First-principles data

When MnIn (space group P6/mmm) is calculated with LDA, the near-Fermi-level density of states (DOS, window half-width ≈ 0.2 eV) is 1.214 states/eV per atom, the DOS spin polarization near EF is -61.79 % and the maximum local spin moment is 2.964 μ_B. We ran r²SCAN+rVV10 on Cs5AsS4Br2 (space group Amm2) and found that its Cs 5p orbital occupancy per atom is 6.0, its VBM-referenced center of mass of the occupied Cs 5p partial DOS is -7.71 eV, its As 4s orbital occupancy per atom is 1.4, its VBM-referenced center of mass of the occupied As 4s partial DOS is -12.47 eV, its As 4p orbital occupancy per atom is 2.7 and its S 3p orbital occupancy per atom is 4.9. When pyrochlore Mn₂Sb₂O₇ is calculated with r²SCAN+SOC, the magnetocrystalline anisotropy K is 0.097 MJ/m³ and the magnetic anisotropy energy (MAE) is 0.040 meV per magnetic atom. We ran r2SCAN on Sr₂Mn₃Sb₂O₂ (space group I4/mmm) (absolute temperature 600 K) (remark: metallic, and in good metals electrons carry most of the heat; the lattice part leaves out scattering by electrons, so may be too high) and found that its lattice thermal conductivity (kL) is 1.5 W m-1 K-1, its phonon thermal conductivity of the isotopically pure crystal is 1.5 W m-1 K-1, its lattice thermal conductivity at a grain size of 100 nm is 1.3 W m-1 K-1, its phonon thermal diffusivity is 0.75 mm²/s, its CV/V is 2.04 MJ/(m³ K) and its heat-capacity-weighted anharmonic linewidth (% of frequency) is 6.9. We ran r²SCAN with HSE06 band edges on the point defect Sn_In in Sr₃InRhO₆ (space group R3̄c) and found that its number of unpaired electrons (q = +1) is 0.00, its number of unpaired electrons (q = 0) is 1 and its number of unpaired electrons (q = -1) is 0.00. When IrCo5 (space group P-62m) is calculated with LDA, the near-Fermi-level density of states (DOS, window half-width ≈ 0.2 eV) is 1.451 states/eV per atom, the DOS spin polarization near EF is 14.92 % and the maximum local spin moment is 1.448 μ_B. We ran r2SCAN on MgCd3Te4 (space group R3m) and found that its mean atomic volume is 34.9 Å³ per atom. When KNaSe (space group P4/nmm) is calculated with r2SCAN (remark: doubtful), the direction-averaged hole mass mh (harmonic mean) is 1.422 m_e. When the point defect Si_N in zincblende GaN is calculated with r²SCAN with HSE06 band edges, the transition level (1+/3+) above Ev is 0.69 eV and the transition level (1+/3+) below Ec is 2.32 eV. When Pb₂WO₅ (space group C2/m) is calculated with r²SCAN+rVV10, the shear modulus μ is 19 GPa and the elastic modulus (E) is 49 GPa. When Sc₂Mg₂Ag₂CdTl (space group P4̄m2) is calculated with r2SCAN, the (ρλ)_max (worst transport axis) is 20.5 ×10⁻¹⁶ Ω m². We ran r2SCAN on K₂Cr₂HAsO₁₀ (space group P3₂21) and found that its E above hull is 13 meV atom⁻¹, its cohesive energy Ec is 4.40 eV per atom and its crystal density is 2.86 g/cm^3.